DFT results

| Crystal | Symmetry | Functional | Electron effective mass at 4° from the normal to the bc plane [m_e] | Electron effective mass at 8° from [011] [m_e] | Conduction-band effective mass 31° off the ac-plane normal [m_e] |
|---|---|---|---|---|---|
| C16H30N4O2S2 | #2 | r²SCAN+rVV10 | 2.4 | 4.6 | 8.0 |